Simulation summary

AlGeY (space group Cmcm), element: Ge; PBEsol, harmonic; ratio of the lowest phonon gap's upper edge to its lower (1 if there is no gap) by PBEsol: 1; zero-point energy by PBEsol: 33.2 meV per atom; vibrational entropy at 298 K by PBEsol: 93.3 J/(mol K); mean frequency of Ge's vibrations by PBEsol: 158 cm⁻¹; mean force constant of Ge by PBEsol: 116 N/m; root-mean-square displacement of Ge along one axis at 0 K by PBEsol: 0.0404 Å
F3Li4O2 (space group R-3m); PBEsol, harmonic; ratio of the lowest phonon gap's upper edge to its lower (1 if there is no gap) by PBEsol: 1.74; zero-point energy by PBEsol: 62.4 meV per atom; vibrational entropy at 298 K by PBEsol: 168.3 J/(mol K)
CaCo2Si2 (space group I4/mmm); PBEsol, harmonic; ratio of the lowest phonon gap's upper edge to its lower (1 if there is no gap) by PBEsol: 1.38; zero-point energy by PBEsol: 49.5 meV per atom; vibrational entropy at 298 K by PBEsol: 112.5 J/(mol K); harmonic heat capacity at 298 K by PBEsol: 107.5 J/(mol K)
Ga2In2Sr (space group I4/mmm), element: Sr; PBEsol, harmonic; ratio of the lowest phonon gap's upper edge to its lower (1 if there is no gap) by PBEsol: 1.37; zero-point energy by PBEsol: 20.1 meV per atom; vibrational entropy at 298 K by PBEsol: 221.0 J/(mol K); mean frequency of Sr's vibrations by PBEsol: 83 cm⁻¹; mean force constant of Sr by PBEsol: 38 N/m; root-mean-square displacement of Sr along one axis at 0 K by PBEsol: 0.0499 Å
AuBa2Bi (space group Fm-3m), element: Au; PBEsol, harmonic; ratio of the lowest phonon gap's upper edge to its lower (1 if there is no gap) by PBEsol: 1; zero-point energy by PBEsol: 11.0 meV per atom; vibrational entropy at 298 K by PBEsol: 236.8 J/(mol K); mean frequency of Au's vibrations by PBEsol: 29 cm⁻¹; mean force constant of Au by PBEsol: 10 N/m; root-mean-square displacement of Au along one axis at 0 K by PBEsol: 0.0554 Å
BaHgO2 (space group P6_3/mmc); PBEsol, harmonic; ratio of the lowest phonon gap's upper edge to its lower (1 if there is no gap) by PBEsol: 1.8; zero-point energy by PBEsol: 41.8 meV per atom; vibrational entropy at 298 K by PBEsol: 138.8 J/(mol K); harmonic heat capacity at 298 K by PBEsol: 86.8 J/(mol K)
AgBaClO2 (space group Fmmm); PBEsol, harmonic; ratio of the lowest phonon gap's upper edge to its lower (1 if there is no gap) by PBEsol: 1.41; zero-point energy by PBEsol: 45.2 meV per atom; vibrational entropy at 298 K by PBEsol: 153.0 J/(mol K)
O13Pb3Ta4 (space group R3m), element: Pb; PBEsol, harmonic; ratio of the lowest phonon gap's upper edge to its lower (1 if there is no gap) by PBEsol: 1; zero-point energy by PBEsol: 58.5 meV per atom; vibrational entropy at 298 K by PBEsol: 504 J/(mol K); mean frequency of Pb's vibrations by PBEsol: 73 cm⁻¹; mean force constant of Pb by PBEsol: 112 N/m; root-mean-square displacement of Pb along one axis at 0 K by PBEsol: 0.039 Å
FrLaO2 (space group P63/mmc); PBEsol, harmonic; ratio of the lowest phonon gap's upper edge to its lower (1 if there is no gap) by PBEsol: 1.04; zero-point energy by PBEsol: 34.1 meV per atom; vibrational entropy at 298 K by PBEsol: 140.4 J/(mol K)
Ta2AuBe2 (space group P4/mbm), element: Au; PBEsol, harmonic; ratio of the lowest phonon gap's upper edge to its lower (1 if there is no gap) by PBEsol: 2.94; zero-point energy by PBEsol: 54.8 meV per atom; vibrational entropy at 298 K by PBEsol: 130.0 J/(mol K); mean frequency of Au's vibrations by PBEsol: 123 cm⁻¹; mean force constant of Au by PBEsol: 197 N/m; root-mean-square displacement of Au along one axis at 0 K by PBEsol: 0.0275 Å
FeNi2P2 (space group P-4m2); PBEsol, harmonic; ratio of the lowest phonon gap's upper edge to its lower (1 if there is no gap) by PBEsol: 1.24; zero-point energy by PBEsol: 48.7 meV per atom; vibrational entropy at 298 K by PBEsol: 120.0 J/(mol K); harmonic heat capacity at 298 K by PBEsol: 107.5 J/(mol K)
Mg2NiPdSb2 (space group P-4m2); PBEsol, harmonic; ratio of the lowest phonon gap's upper edge to its lower (1 if there is no gap) by PBEsol: 1.27; zero-point energy by PBEsol: 30.8 meV per atom; vibrational entropy at 298 K by PBEsol: 201.6 J/(mol K)
CaGePt (space group I4_1md); PBEsol, harmonic; ratio of the lowest phonon gap's upper edge to its lower (1 if there is no gap) by PBEsol: 1.3; zero-point energy by PBEsol: 25.6 meV per atom; vibrational entropy at 298 K by PBEsol: 118.2 J/(mol K)
I2InTl (space group R-3m), element: Tl; PBEsol, harmonic; ratio of the lowest phonon gap's upper edge to its lower (1 if there is no gap) by PBEsol: 1; zero-point energy by PBEsol: 9.3 meV per atom; vibrational entropy at 298 K by PBEsol: 250.4 J/(mol K); harmonic heat capacity at 298 K by PBEsol: 99.2 J/(mol K); mean frequency of Tl's vibrations by PBEsol: 39 cm⁻¹; root-mean-square displacement of Tl along one axis at 298 K by PBEsol: 0.202 Å
C2K3Pd (space group P-31m); PBEsol, harmonic; ratio of the lowest phonon gap's upper edge to its lower (1 if there is no gap) by PBEsol: 1.25; zero-point energy by PBEsol: 49.4 meV per atom; vibrational entropy at 298 K by PBEsol: 219.0 J/(mol K)
RaCd2As2 (space group I4/mmm); PBEsol, harmonic; ratio of the lowest phonon gap's upper edge to its lower (1 if there is no gap) by PBEsol: 1; zero-point energy by PBEsol: 18.2 meV per atom; vibrational entropy at 298 K by PBEsol: 236.0 J/(mol K)
CdO6Ra2W (space group Fm-3m); PBEsol, harmonic; ratio of the lowest phonon gap's upper edge to its lower (1 if there is no gap) by PBEsol: 1.12; zero-point energy by PBEsol: 50.5 meV per atom; vibrational entropy at 298 K by PBEsol: 284 J/(mol K); frequency of the octahedra's tilt (negative if imaginary) by PBEsol: 64 cm⁻¹
Ag3BaP3Ra2 (space group P-62m), element: Ba; PBEsol, harmonic; ratio of the lowest phonon gap's upper edge to its lower (1 if there is no gap) by PBEsol: 1.19; zero-point energy by PBEsol: 23.2 meV per atom; vibrational entropy at 298 K by PBEsol: 379.8 J/(mol K); harmonic heat capacity at 298 K by PBEsol: 216.0 J/(mol K); mean frequency of Ba's vibrations by PBEsol: 80 cm⁻¹; root-mean-square displacement of Ba along one axis at 298 K by PBEsol: 0.104 Å
MnNiP (space group P4/nmm), element: Ni; PBEsol, harmonic; ratio of the lowest phonon gap's upper edge to its lower (1 if there is no gap) by PBEsol: 1.19; zero-point energy by PBEsol: 47.1 meV per atom; vibrational entropy at 298 K by PBEsol: 71.1 J/(mol K); harmonic heat capacity at 298 K by PBEsol: 65.4 J/(mol K); mean frequency of Ni's vibrations by PBEsol: 228 cm⁻¹; root-mean-square displacement of Ni along one axis at 298 K by PBEsol: 0.066 Å
cubic perovskite CaH3Ni; PBEsol, harmonic; ratio of the lowest phonon gap's upper edge to its lower (1 if there is no gap) by PBEsol: 2.71; zero-point energy by PBEsol: 120.4 meV per atom; vibrational entropy at 298 K by PBEsol: 64.5 J/(mol K); harmonic heat capacity at 298 K by PBEsol: 64.0 J/(mol K); frequency of the octahedra's tilt (negative if imaginary) by PBEsol: 698 cm⁻¹
ThS (thorium monosulfide) (space group Fm-3m), element: Th; PBEsol, harmonic; ratio of the lowest phonon gap's upper edge to its lower (1 if there is no gap) by PBEsol: 2.58; zero-point energy by PBEsol: 36.0 meV per atom; vibrational entropy at 298 K by PBEsol: 65.8 J/(mol K); mean frequency of Th's vibrations by PBEsol: 97 cm⁻¹; mean force constant of Th by PBEsol: 163 N/m; root-mean-square displacement of Th along one axis at 0 K by PBEsol: 0.0296 Å [experiment: standard entropy = 69.8 J/(mol K) (298.15 K)]
Al2Au2La (space group I4/mmm), element: Au; PBEsol, harmonic; ratio of the lowest phonon gap's upper edge to its lower (1 if there is no gap) by PBEsol: 1.66; zero-point energy by PBEsol: 28.8 meV per atom; vibrational entropy at 298 K by PBEsol: 190.0 J/(mol K); mean frequency of Au's vibrations by PBEsol: 89 cm⁻¹; mean force constant of Au by PBEsol: 120 N/m; root-mean-square displacement of Au along one axis at 0 K by PBEsol: 0.0345 Å
CoLi2NiO4 (space group P2/m); PBEsol, harmonic; ratio of the lowest phonon gap's upper edge to its lower (1 if there is no gap) by PBEsol: 1; zero-point energy by PBEsol: 70.3 meV per atom; vibrational entropy at 298 K by PBEsol: 122.4 J/(mol K); harmonic heat capacity at 298 K by PBEsol: 150.4 J/(mol K)
LaP2Ru2 (space group I4/mmm); PBEsol, harmonic; ratio of the lowest phonon gap's upper edge to its lower (1 if there is no gap) by PBEsol: 1.28; zero-point energy by PBEsol: 41.2 meV per atom; vibrational entropy at 298 K by PBEsol: 146.5 J/(mol K); harmonic heat capacity at 298 K by PBEsol: 111.0 J/(mol K)
CaGe3LiMg3 (space group Pmm2), element: Ca; PBEsol, harmonic; ratio of the lowest phonon gap's upper edge to its lower (1 if there is no gap) by PBEsol: 1; zero-point energy by PBEsol: 35.0 meV per atom; vibrational entropy at 298 K by PBEsol: 251.2 J/(mol K); harmonic heat capacity at 298 K by PBEsol: 184.0 J/(mol K); mean frequency of Ca's vibrations by PBEsol: 117 cm⁻¹; root-mean-square displacement of Ca along one axis at 298 K by PBEsol: 0.127 Å
IrLiSb (space group P4/nmm), element: Sb; PBEsol, harmonic; ratio of the lowest phonon gap's upper edge to its lower (1 if there is no gap) by PBEsol: 1.13; zero-point energy by PBEsol: 36.6 meV per atom; vibrational entropy at 298 K by PBEsol: 96.6 J/(mol K); mean frequency of Sb's vibrations by PBEsol: 138 cm⁻¹; mean force constant of Sb by PBEsol: 160 N/m; root-mean-square displacement of Sb along one axis at 0 K by PBEsol: 0.0362 Å
double perovskite Ba2NiMoO6 (space group Fm-3m), element: Ni; PBEsol, harmonic; ratio of the lowest phonon gap's upper edge to its lower (1 if there is no gap) by PBEsol: 1.04; zero-point energy by PBEsol: 57.1 meV per atom; vibrational entropy at 298 K by PBEsol: 225 J/(mol K); harmonic heat capacity at 298 K by PBEsol: 203 J/(mol K); mean frequency of Ni's vibrations by PBEsol: 200 cm⁻¹; root-mean-square displacement of Ni along one axis at 298 K by PBEsol: 0.067 Å
RaS3Ti (space group Cmc2_1); PBEsol, harmonic; ratio of the lowest phonon gap's upper edge to its lower (1 if there is no gap) by PBEsol: 1; zero-point energy by PBEsol: 34.3 meV per atom; vibrational entropy at 298 K by PBEsol: 174.0 J/(mol K); harmonic heat capacity at 298 K by PBEsol: 114.5 J/(mol K)
Li3Sc3Ge2As (space group P-62m), element: As; PBEsol, harmonic; ratio of the lowest phonon gap's upper edge to its lower (1 if there is no gap) by PBEsol: 1.44; zero-point energy by PBEsol: 44.5 meV per atom; vibrational entropy at 298 K by PBEsol: 239.4 J/(mol K); mean frequency of As's vibrations by PBEsol: 124 cm⁻¹; mean force constant of As by PBEsol: 87 N/m; root-mean-square displacement of As along one axis at 0 K by PBEsol: 0.0472 Å
RuSn2Zr6 (space group P-62m); PBEsol, harmonic; ratio of the lowest phonon gap's upper edge to its lower (1 if there is no gap) by PBEsol: 1; zero-point energy by PBEsol: 25.8 meV per atom; vibrational entropy at 298 K by PBEsol: 332.1 J/(mol K)
AlB2O6Sc (space group R-3); PBEsol, harmonic; ratio of the lowest phonon gap's upper edge to its lower (1 if there is no gap) by PBEsol: 1.08; zero-point energy by PBEsol: 104.0 meV per atom; vibrational entropy at 298 K by PBEsol: 118 J/(mol K); harmonic heat capacity at 298 K by PBEsol: 150 J/(mol K)
CCrN4V4 (space group Amm2); PBEsol, harmonic; ratio of the lowest phonon gap's upper edge to its lower (1 if there is no gap) by PBEsol: 1; zero-point energy by PBEsol: 90.2 meV per atom; vibrational entropy at 298 K by PBEsol: 103 J/(mol K); harmonic heat capacity at 298 K by PBEsol: 161 J/(mol K)